Calculated properties

[r2SCAN+rVV10 with HSE06 band edges] InGa2Te3 in C2/m, F on Te's site, site 4i at 0.47 0 0.68 (remark: further charges may be stable): emission width at 300 K (electron capture at charge +1) = 0.38 eV